First-principles data

According to r2SCAN meta-GGA, Al4Au3ZrLa2 (space group P-4m2) has an imaginary part of the dielectric constant due to interband transitions at 3 eV of 12 and an imaginary part of the dielectric constant due to interband transitions at 5 eV of 7.1.
According to r2SCAN+SOC, NiCaAs (space group P6_3/mmc) has a spin magnetisation of 0.08 T.
At the r2SCAN meta-GGA level, Al2Ga2As2O9 (space group Pbam) shows an E above hull of 0.0 meV atom⁻¹, a cohesive energy of 5.17 eV per atom and a ρ_calc of 4.64 g/cc.
According to r2SCAN+rVV10, C13H16AgBrN2 (space group P-1) has a dE_g/dP of -85.7 meV/GPa, a theoretical band-gap deformation potential dE_g/d ln V of 0.76 eV, a theoretical change in the smallest direct energy gap per unit volumetric strain of 1.84 eV and a bulk modulus of elasticity of 8.9 GPa.
According to HSE06 hybrid DFT, Fe substituting for Cu in Pt7Cu (space group Fm-3m) (1 in 4) has a spin polarization near the Fermi level of -26.45 % and a maximum atom-resolved spin moment of 3.856 Bohr magnetons.
According to r2SCAN+U shifted to the HSE06 gap, Sr2CoGaO5 (space group Cmc21) has a long-wavelength refractive index of 1.97, an ε_∞ of 3.87, a refractive index at a wavelength of 589 nm of 2.03, a static electronic birefringence of 0.094, a Δn(589 nm) of 0.106 and an Abbe number V_d of 18.
According to r2SCAN+rVV10, CeUPo4 (space group Imm2) has a distance between nearest polonium atoms of 3.16 Å, a first-neighbor distance r(U–Po) of 3.19 Å and a first-neighbor distance r(Ce–Po) of 3.22 Å.
According to r2SCAN+rVV10, the interface between Sb(0001) and Ta-terminated Ta2N(0001) (ε-Fe2N structure) has an ideal work of separation (W_sep) of 2.76 J m⁻², a work of adhesion (capped at twice the metal surface energy) of 0.60 J m⁻², a contact angle of 0 deg and a metal–substrate distance of 2.15 Å.
At the r2SCAN shifted to the HSE06 gap level, copper selenophosphate (Cu3PSe4) (space group I-42m) shows a n_⊥c (λ = 589 nm) of 3.06 and a refractive index n_c at 589 nm of 3.47.
According to r2SCAN meta-GGA, LaCuAs2 (space group P4/nmm) has a Fermi-level density of states of 0.23 per eV per atom.
According to strained cells' stresses (r2SCAN+rVV10), CdCu2SiTe2S2 (space group Fmm2) has a longitudinal elastic stiffness given to AMSET of 99 GPa.
According to HSE06+SOC, the interface of InAs1−xPx (x = 0.9375) with In0.875Al0.125As0.5625P0.4375 (substrate: InP(001)) has a conduction band step from InAs0.0625P0.9375 to In0.875Al0.125As0.5625P0.4375 of -0.060 eV, a valence band step from In0.875Al0.125As0.5625P0.4375 to InAs0.0625P0.9375 of -0.214 eV, a theoretical band gap of InAs0.0625P0.9375 of 1.309 eV and a theoretical band gap of In0.875Al0.125As0.5625P0.4375 of 1.036 eV.
At the r2SCAN meta-GGA level, Zn2Ba3Ge3 (space group Cmcm) shows an imaginary part of the dielectric constant due to interband transitions at 0.5 eV of 4.9, an imaginary part of the dielectric constant due to interband transitions at 0.75 eV of 6.9, an imaginary part of the dielectric constant due to interband transitions at 1 eV of 14, an imaginary part of the dielectric constant due to interband transitions at 1.25 eV of 21, an imaginary part of the dielectric constant due to interband transitions at 1.5 eV of 20 and an imaginary part of the dielectric constant due to interband transitions at 2 eV of 25.
According to r2SCAN meta-GGA, UPb2TeO8 (space group P2_1/c) has a centroid of the Pb-projected phonon DOS of 75 1/cm, a centroid of the U-projected phonon DOS of 158 1/cm, a centroid of the Te-projected phonon DOS of 249 1/cm and a centroid of the O-projected phonon DOS of 398 1/cm.
At the r2SCAN+rVV10 level, YCs2P2S7 (space group C2) shows a formation energy per atom of -1.26 eV per atom.
According to HSE06+SOC, free holes in Sr6BiAlB6O18 (space group R-3) has a peak thermoelectric power factor per relaxation time at 300 K of 8.4 ×10¹⁰ W/(m K² s), a peak thermoelectric power factor per relaxation time at 600 K of 8.0 ×10¹⁰ W/(m K² s) and a peak thermoelectric power factor per relaxation time at 900 K of 6.3 ×10¹⁰ W/(m K² s).
According to r2SCAN shifted to the HSE06 gap, Sr2InRuO6 (space group P21/c) has a refractive index at 589 nm at 50° to the c axis of 2.37, a refractive index n at 37° from [100] (λ = 589 nm) of 2.38 and a refractive index n at 33° from [010] (λ = 589 nm) of 2.41.
According to r2SCAN meta-GGA, cotunnite-type strontium dihydride (space group Pnma) (calculated at 300 K) has a phonon thermal conductivity along the a axis of 8.4 W/mK, a phonon thermal conductivity along b of 9.5 W/mK and a lattice thermal conductivity along the c axis of 8.4 W/mK.
At the r2SCAN+D3(BJ) level, W4Se6TeS (space group P1) shows a cell volume per atom of 21.9 Å^3/atom.
According to DFT-LDA, In2Ba3O5Se (space group P4/mmm) (remark: doubtful: the gap is so narrow that the bands may be inverted) has an average electron effective mass of 0.15 m_0.
At the r2SCAN+rVV10 level, K3NaMg2Si2O8 (space group P-4) shows a net magnetic moment μ of 0.00 μ_B/atom.
According to r2SCAN+rVV10 shifted to the HSE06 gap, NbAuS3 (space group P2_1/m) has a long-wavelength refractive index of 3.74, an ε_∞ of 14.0, a refractive index at a wavelength of 589 nm of 3.74, a static electronic birefringence of 1.194, a Δn(589 nm) of 0.681 and a photon energy at which the direct absorption coefficient reaches 1 μm⁻¹ of 0.71 eV.
At the r2SCAN meta-GGA level, Ag4TeO5 (space group C2/c) shows a m_e* (DOS) of 0.58 m_0, an effective density of states in the conduction band at 300 K of 1.1e+19 cm⁻³, an energy of the next conduction band above the lowest one of 1.15 eV, an effective mass of a hole (m*_h) of 6.3 m_0, a hole density-of-states effective mass of 11 m_0 and an effective DOS N_v (T = 300 K) of 8.6e+20 cm⁻³.
At the r2SCAN meta-GGA level, AlBaRbF6 (space group P-31c) shows a first-neighbor distance r(Al–F) of 1.81 Å, a first-neighbor distance r(Rb–F) of 2.71 Å and a first-neighbor distance r(Ba–F) of 2.73 Å.